PBEsol+D3 gives tetragonal Li4OBr2 in I4/mmm (+2.25% [110] uniaxial strain) a minimum optical phonon frequency ω_min at the Γ point (imaginary modes negative) of 86.67 1/cm. r2SCAN+rVV10 predicts that amorphous 80.2ZnO·15Ga2O3·4.8In2O3 (remark: a learned potential made the glass) has a material density of 5.55 g cm⁻³. r²SCAN gives monoclinic CoRh2Ga8 in C2/m a position of the reflectivity dip of 630 nm and a reflectivity at the bottom of the spectral dip of 49 %. PET-OMAD-S (machine-learned potential) gives CuIn3Sb2Se2 in P-4m2 a B_0 of 49 GPa.